Calculated properties

LiCu5Br12 in C2/m was studied in r2SCAN+rVV10 shifted to the HSE06 gap, where its long-wavelength refractive index equals 3.10, its ε∞ equals 9.64, its n(589 nm) equals 2.33, its long-wavelength birefringence equals 1.757, its optical anisotropy Δn (589 nm) equals 0.549 and its direct-transition absorption onset at α = 1 × 10⁴ cm⁻¹ equals 0.62 eV.

OsCs2BrCl5 in I4mm, No. 107 was studied in r2SCAN+rVV10, where its net magnetization equals 0.00 μ_B/atom.

Ta3Te4S2 in C2/m, No. 12 was studied in r2SCAN+rVV10, where its bulk modulus K equals 34 GPa.

Within r2SCAN+rVV10, Cmcm NiB(111) on P63/mmc Ta2AlC(0001) is found to have a W_sep of 5.25 J/m², a shortest interatomic distance across the interface of 2.25 angstrom and a work function difference (NiB minus Ta2AlC) of 0.177 eV.

MgTi2O5 (magnesium dititanate) in P2_1, No. 4 was studied in r²SCAN, where its ⟨V_Bader⟩(Mg) equals 4.6 Å³, its ⟨V_Bader⟩(Ti) equals 7.1 Å³ and its ⟨V_Bader⟩(O) equals 14.4 Å³.

Within r2SCAN+rVV10, GaUCl6 in C2/m is found to have a net magnetization of 0.00 μ_B/atom.

Sn2Au3Ag2 in C2/m, No. 12 was studied in r²SCAN, where its interband ε2 at 3 eV equals 9.3 and its interband ε2 at 5 eV equals 4.1.

Within r²SCAN, Cu3Ir in Pmm2, No. 25 (remark: doubtful) is found to have a mean Fermi velocity ⟨vF⟩ of 3.977 10⁵ m/s.

Within r2SCAN+rVV10 with HSE06 band edges, a magnesium vacancy in ordered Mg0.5Hg0.5Se in P3m1, No. 156 (at the allowed chemical potentials that minimize its formation energy) is found to have a defect formation energy E^f for a mid-gap Fermi level of 1.64 eV.

V2OF8 in P2/c was studied in r2SCAN+rVV10 shifted to the HSE06 gap, where its long-wavelength refractive index equals 1.81, its ε∞ equals 3.27, its n(589 nm) equals 1.86, its long-wavelength birefringence equals 0.117, its optical anisotropy Δn (589 nm) equals 0.137 and its constringence equals 22.

Within r²SCAN, a complex of an arsenic atom occupying a nitrogen lattice site and a tin atom occupying a gallium lattice site in wurtzite gallium nitride in P6_3mc, No. 186 is found to have a lowest energy found relative to the nearest-neighbour configuration for defects 3.23 Å apart in charge state +1 of -0.40 eV, a lowest energy found relative to the nearest-neighbour configuration for defects 3.73 Å apart in charge state +1 of -0.24 eV, a lowest energy found relative to the nearest-neighbour configuration for defects 3.74 Å apart in charge state +1 of -0.20 eV and a lowest energy found relative to the nearest-neighbour configuration for defects 4.54 Å apart in charge state +1 of -0.08 eV.

Within r²SCAN, Nb3AgO8 in P2_1/c, No. 14 is found to have a minimum Nb–O interatomic distance of 1.83 angstrom and a minimum Ag–O interatomic distance of 2.32 angstrom.

Within r²SCAN, a complex of a substitutional sulfur atom and a substitutional tin atom in α-germanium is found to have a binding energy for (S_Ge–Sn_Ge)^{••} from S_Ge^{••} + Sn_Ge^{×} (energy cost of separating the pair) of 0.31 eV and a binding energy for (S_Ge–Sn_Ge)^{•} from S_Ge^{•} + Sn_Ge^{×} (energy cost of separating the pair) of 0.27 eV.

Within HSE06, CdNiC2O6 in R-3 is found to have a net magnetization of 0.20 μ_B/atom.

RuAc2O6H in P2_1/c, No. 14 was studied in r²SCAN, where its net magnetization equals 0.00 μ_B/atom.

Within r2SCAN+rVV10, amorphous Ti50Al20Te30 oxide (remark: a learned potential made the glass) is found to have a mass per unit volume of 4.31 g/cm^3.